Simulation summary

[PET-OMat-S (machine-learned potential)] AgLuS2 (R-3m, No. 166): cell volume V (hexagonal axes) = 250.3 Å³, number of formula units Z = 3
[r2SCAN meta-GGA] WC-type ZrSe (P-6m2): cell volume V = 40.24 Å³, number of formula units Z = 1
[HSEsol] β-hafnium nitride bromide (R-3m, No. 166): cell volume V (hexagonal axes, 18 atoms) = 338.6 Å³
[r2SCAN meta-GGA] ThBi (Pm-3m, No. 221): cell volume V = 61.82 Å³, number of formula units Z = 1, volume per atom = 30.91 Å³
[r2SCAN+rVV10] SrAgScTe3 (C2/m): cell volume V = 711.1 Å³, number of formula units Z = 4
[r2SCAN+rVV10] Cs2GeI4 (Fmm2): cell volume V = 1296 Å³, number of atoms in the cell = 28
[r2SCAN meta-GGA] OsGe (P2_13, No. 198): cell volume V (Z = 4) = 117.9 Å³
[AM05] RbLi2F3 (Immm, No. 71) (remark: doubtful: it relaxed to a cell whose proportions differ from the given one's by over 8%): cell volume V = 150.1 Å³, number of formula units Z = 2, volume per atom = 12.51 Å³